tetragonal MgTi2FeIr2Ga2 (P-4m2) by r2SCAN → net moment 0.00 μB per atom
orthorhombic Zr2Hf2CoIrSi4 (C222), in the Zr2Ta2CoIrSi4 lattice by HSE06 → net moment 0.18 μB per atom
monoclinic Zn3O(SO4)2 (P2_1/m) by r2SCAN+rVV10 → net moment 0.00 μB per atom
tetragonal PmUSn3 (P-4m2) by r2SCAN (remark: 4f moments left out) → net moment 0.00 μB per atom
monoclinic Sr2CaBiO6 (P2_1/c) by r2SCAN → net moment 0.10 μB per atom
rhombohedral Zn2In2S5 (R3m) by r2SCAN+rVV10 → net moment 0.00 μB per atom
VScO3 (P63/mmc) by LDA → net moment 0.40 μB per atom
tetragonal CoNi2 (I4/mmm), +1% biaxial strain in (001), no Poisson relaxation by r2SCAN → net moment 1.09 μB per atom
Mn2CoZn (P4mm) by r2SCAN → net moment 2.20 μB per atom
double perovskite Sr2CeIrO6 by r2SCAN (remark: the magnetic order is undecided) → net moment 0.10 μB per atom
orthorhombic Sc2Ni2In (Cmmm) by PBEsol → net moment 0.00 μB per atom
tetragonal Zr3Fe2Pd (P4/mmm) by r2SCAN → net moment 0.00 μB per atom
trigonal Zr12As13 (P-3m1) by r2SCAN → net moment 0.00 μB per atom
VO2 (Imm2) by r2SCAN+U → net moment 0.00 μB per atom
LaMn2In2B (P4/mmm) by LDA → net moment 0.71 μB per atom
triclinic Pb3FeF9·H2O (P-1) by r2SCAN+U → net moment 0.00 μB per atom
rhombohedral CdGa4P4S (R3m) by r2SCAN → net moment 0.00 μB per atom
rhombohedral K4ZnBi2 (R-3m) by r2SCAN+rVV10 → net moment 0.00 μB per atom
hexagonal CrH by revPBE+D3 → net moment 0.00 μB per atom
rhombohedral NaInS2 (R-3m) by r2SCAN → net moment 0.00 μB per atom
orthorhombic Fe6CoIr (Cmmm) by r2SCAN → net moment 2.42 μB per atom
rhombohedral BiMn4Se8 (R-3m) by r2SCAN+rVV10 → net moment 1.15 μB per atom
triclinic InV3O8 (P1) by r2SCAN+U → net moment 0.17 μB per atom
orthorhombic TmOsH5 (Cmcm) by r2SCAN (remark: 4f moments left out) → net moment 0.00 μB per atom